First-principles data

- Ga2 In1 La2 [#12]: DFT-r2SCAN cell volume V (Z = 4) 530.4 Å³, volume per atom 26.52 Å³
- Hg3AsS4Cl [P63mc]: AM05 unit cell volume 470.5 Å³, number of atoms in the cell 18
- Be2Si2PSbAs2 [P1]: MACE-MPA-0 (machine-learned potential) cell volume 317.9 Å³, number of formula units Z 2
- δ-TiH2 [Fm-3m]: DFT-PBE conventional cell volume 86.51 Å³, number of formula units Z 4
- F1 Mg6 N1 Si2 [#225]: SG4 unit cell volume 617.6 Å³, number of formula units Z 4, volume per atom 15.44 Å³
- In3 Pb1 Ru2 [#47]: r2SCAN+SOC conventional cell volume (6 atoms) 129.5 Å³, volume per atom 21.59 Å³
- LaScRu [P4/nmm]: DFT-r2SCAN unit cell volume 140.5 Å³, number of atoms in the cell 6
- Ni3 Pt1 Ta8 [#89]: EAM (force field) cell volume V (Z = 1) 192.0 Å³, volume per atom 16.00 Å³
- Zr2TeSe [P-1]: DFT-r2SCAN unit cell volume (8 atoms) 179.1 Å³
- In [#139]: DFT-HSE06 unit cell volume 53.26 Å³, number of atoms in the cell 2, volume per atom 26.63 Å³
- CdHgS2 [R3m]: DFT-r2SCAN unit cell volume (hexagonal axes, 12 atoms) 308.5 Å³
- Ga3Al4SbAs6 [Imm2]: DFT-HSE06 cell volume V (28 atoms) 664.2 Å³, volume per atom 23.72 Å³
- Al5 Fe4 [#139]: DFT-r2SCAN conventional cell volume (18 atoms) 234.7 Å³, volume per atom 13.04 Å³
- CsRb5Te3 [P3m1]: HSEsol unit-cell volume 461.3 Å³, number of formula units Z 1, volume per atom 51.26 Å³
- ordered Zr0.75Ti0.25Co [#229]: DFT-r2SCAN cell volume 252.0 Å³, number of atoms in the cell 16, volume per atom 15.75 Å³
- Au4 O4 V1 [#121]: MACE-MPA-0 (machine-learned potential) unit cell volume 288.4 Å³, number of formula units Z 2
- AlHTe [Pmn21]: DFT-HSE06 cell volume V 167.2 Å³, number of formula units Z 2
- Ag2 Li4 Sn1 [#12]: r2SCAN+rVV10 volume of the unit cell (14 atoms) 237.2 Å³
- C2 Ge2 Hf1 Si3 [#160]: DFT-PBEsol unit cell volume (hexagonal axes) 354.3 Å³, number of formula units Z 3
- ordered W0.5Mo0.5B2 [#187]: DFT-PBEsol cell volume (12 atoms) 108.6 Å³, volume per atom 9.050 Å³
- alpha-SnO [#129]: rev-vdW-DF2 unit cell volume 71.65 Å³, number of atoms in the cell 4, volume per atom 17.91 Å³
- Fr2HgF2Cl2 [I4/mmm]: DFT-HSE06 conventional cell volume (Z = 2) 417.2 Å³, volume per atom 29.80 Å³
- Ca7As3 [P63mc]: DFT-PBE volume of the unit cell (Z = 2) 599.8 Å³
- Fe5 Ni1 Pt4 [#47]: r2SCAN+rVV10 unit cell volume 132.9 Å³, number of atoms in the cell 10, volume per atom 13.29 Å³
- Co4 Mg1 P1 [#160]: DFT-r2SCAN conventional cell volume (hexagonal axes) 211.3 Å³, number of formula units Z 3
- 1T-HfTe2 [#164]: r2SCAN+rVV10 unit cell volume (Z = 1) 92.58 Å³
- Ca5 Li1 [#2]: HISS volume of the unit cell (Z = 1) 247.8 Å³
- Pt1 Ta2 W1 [#123]: DFT-r2SCAN volume of the conventional unit cell 66.75 Å³, number of atoms in the cell 4
- Ge3 Se4 Sn1 [#6]: DFT (LDA) volume of the conventional unit cell 178.8 Å³, number of formula units Z 1
- Al1 B2 O6 Y1 [#148]: DFT-r2SCAN conventional cell volume (hexagonal axes) 292.2 Å³, number of atoms in the cell 30
- Fe2 O6 Pb1 Sn1 [#123]: DFT-PBEsol unit cell volume 109.8 Å³, number of atoms in the cell 10
- Rh2 Sb1 [#225]: MACE-MPA-0 (machine-learned potential) unit cell volume (12 atoms) 218.7 Å³